Calculated properties

Within r2SCAN+U, CuCsO (space group No. 139) (temperature: 300) is found to have a largest eigenvalue of κ_lat (r2SCAN+U, phonon BTE, T = 300 K) of 1.32 W m⁻¹ K⁻¹, a directionally averaged isotopically pure lattice thermal conductivity κ_lat at 300 K from the Boltzmann transport equation with r²SCAN+U of 1.24 W m⁻¹ K⁻¹, a 4-phonon to total scattering rate ratio τ_4ph⁻¹/τ_tot⁻¹ for heat-carrying modes (phonon BTE, r2SCAN+U, 300 K) of 13.2 %, a MFP above which phonons contribute half of κL at 300 K from the Boltzmann transport equation with r²SCAN+U of 13.3 nm, a r2SCAN+U phonon thermal conductivity in the a direction at 300 K from Boltzmann transport theory of 1.20 W m⁻¹ K⁻¹ and a b-axis κL at 300 K from the phonon BTE with r2SCAN+U of 1.20 W m⁻¹ K⁻¹.
Cu6BaO4 (space group No. 52) (temperature: 300) was studied in r2SCAN+U, where its largest eigenvalue of κ_lat (r2SCAN+U, phonon BTE, T = 300 K) equals 1.11 W m⁻¹ K⁻¹, its directionally averaged isotopically pure lattice thermal conductivity κ_lat at 300 K from the Boltzmann transport equation with r²SCAN+U equals 0.97 W m⁻¹ K⁻¹, its 4-phonon to total scattering rate ratio τ_4ph⁻¹/τ_tot⁻¹ for heat-carrying modes (phonon BTE, r2SCAN+U, 300 K) equals 16.6 %, its MFP above which phonons contribute half of κL at 300 K from the Boltzmann transport equation with r²SCAN+U equals 14.4 nm, its r2SCAN+U phonon thermal conductivity in the a direction at 300 K from Boltzmann transport theory equals 0.77 W m⁻¹ K⁻¹ and its b-axis κL at 300 K from the phonon BTE with r2SCAN+U equals 1.11 W m⁻¹ K⁻¹.